Calculated properties

According to r2SCAN meta-GGA, LiMg2Au (P63/mmc) has a volume of the unit cell (Z = 2) of 151.9 Å³.
At the r2SCAN meta-GGA level, orthorhombic As3 Si1 Zr2 (#26) shows a unit cell volume of 223.1 Å³ and a number of atoms in the cell of 12.
According to r2SCAN meta-GGA, hexagonal B6 Lu1 Ti2 (#191) has a cell volume V of 83.70 Å³, a number of atoms in the cell of 9 and a volume per atom of 9.300 Å³.
According to r2SCAN+U+rVV10, Sn2VCl6 (P21/c) has a volume of the unit cell of 470.3 Å³ and a number of formula units Z of 2.
According to r2SCAN+rVV10, rhombohedral Fe2 Ru8 Si3 Sn2 Ti5 (#166) has a unit-cell volume (hexagonal axes, 60 atoms) of 817.8 Å³.
At the revPBE+D3 level, GdAlO3 perovskite shows a volume of the conventional unit cell of 207.6 Å³ and a number of formula units Z of 4.
At the r2SCAN meta-GGA level, MoPd6Zn (P4/mmm) shows a unit cell volume of 117.5 Å³ and a number of formula units Z of 1.
At the r2SCAN meta-GGA level, L12 FePd3 (Pm-3m) shows a volume of the unit cell (4 atoms) of 57.60 Å³ and a volume per atom of 14.40 Å³.